First-principles data

Q: What does r²SCAN+rVV10 give for Tl2PaSb2Se6 (space group C2/m)?
A: The E above hull is 45 meV per atom, the atomisation energy per atom is 3.73 eV per atom, the ρ_calc is 6.61 g cm⁻³ and the SOC-corrected formation energy is -0.668 eV per atom.

When BaCeO3 (Pnma) is measured, the density is 6.355 g/cm³ (perovskite type, X-ray cell volume).
Task: estimate the r2SCAN result for orthorhombic BaCeO3 (space group Pnma).
Answer: E above hull 0.0 meV per atom, atomisation energy per atom 6.33 eV per atom and ρ_calc 6.30 g cm⁻³

Q: What does r²SCAN+rVV10 give for Bi1 Fr1 Hg1 Te3 (space group Cmcm)?
A: The E above hull is 0.0 meV per atom, the ρ_calc is 7.37 g cm⁻³ and the SOC-corrected formation energy is -0.525 eV per atom.

Q: What does r²SCAN+rVV10 give for Ag1 Cl6 Sb1 (space group C2/m)?
A: The E above hull is 17 meV per atom, the atomisation energy per atom is 2.60 eV per atom, the ρ_calc is 3.59 g cm⁻³ and the SOC-corrected formation energy is -0.864 eV per atom.

When O8 P2 Zn3 (monoclinic) is measured, the density is 4 g/cm³ (288 K).
Task: estimate the r2SCAN result for O8 P2 Zn3 (space group P-1).
Answer: E above hull 14 meV per atom, atomisation energy per atom 4.73 eV per atom and ρ_calc 4.41 g cm⁻³

Task: estimate the r2SCAN result for Ca1 Cd1 F6 Mg1 (space group P4_2nm).
Answer: E above hull 56 meV per atom, atomisation energy per atom 4.60 eV per atom and ρ_calc 3.88 g cm⁻³

Measurements on Bi4 Se7 Sn1 (trigonal) find a density of 7.324 g/cm³ (calculated from X-ray cell).
Q: What does r²SCAN+rVV10 give for Bi4 Se7 Sn1 (space group P-3m1)?
A: The E above hull is 6 meV per atom, the atomisation energy per atom is 3.15 eV per atom, the ρ_calc is 7.27 g cm⁻³ and the SOC-corrected formation energy is -0.354 eV per atom.

Q: What does r²SCAN+U+rVV10 give for Cs1 Fe1 I4 Rb1 (space group P-1)?
A: The E above hull is 0.0 meV per atom, the ρ_calc is 4.21 g cm⁻³ and the SOC-corrected formation energy is -1.192 eV per atom.

Q: What does r²SCAN+rVV10 give for KAgLaCl5 (space group C2/c)?
A: The E above hull is 115 meV per atom, the atomisation energy per atom is 3.94 eV per atom and the ρ_calc is 3.14 g cm⁻³.

Q: What does r2SCAN give for Cs2 O12 Pu3 Sr1 (space group R-3m)?
A: The E above hull is 38 meV per atom, the atomisation energy per atom is 5.19 eV per atom, the ρ_calc is 6.43 g cm⁻³ and the SOC-corrected formation energy is -2.668 eV per atom.

Q: What does r2SCAN give for Cu1 In1 S3 Ti1 (space group P2_1/m)?
A: The E above hull is 89 meV per atom, the atomisation energy per atom is 4.25 eV per atom and the ρ_calc is 4.42 g cm⁻³.

Task: estimate the r²SCAN+U+rVV10 result for C6H20CuNiO16 (space group P-1).
Answer: E above hull 46 meV per atom and ρ_calc 2.18 g cm⁻³

Task: estimate the r2SCAN result for As1 Ca1 S1 Y1 (space group R3m).
Answer: E above hull 86 meV per atom, atomisation energy per atom 5.06 eV per atom and ρ_calc 4.04 g cm⁻³

Task: estimate the r2SCAN result for Rb3HgZn2F9 (space group P-3m1).
Answer: E above hull 2 meV per atom, atomisation energy per atom 3.51 eV per atom, ρ_calc 5.51 g cm⁻³ and SOC-corrected formation energy -2.601 eV per atom

Task: estimate the r2SCAN result for As2 Na1 Ni1 Rb1 (space group Cmcm).
Answer: E above hull 0.0 meV per atom, atomisation energy per atom 2.96 eV per atom and ρ_calc 4.36 g cm⁻³

Q: What does r²SCAN+rVV10 give for K3 Nd1 P2 S8 (space group P2_1/c) (remark: 4f levels left out)?
A: The E above hull is 0.0 meV per atom and the ρ_calc is 2.67 g cm⁻³.